Computed values

formula	method	work of separation [J/m²]	shortest distance across [Å]	interface dipole [eV]
cubic Ba2MgWO6 (100)/rock-salt NiO (100) junction	r2SCAN+rVV10	2.34	2.04	-0.208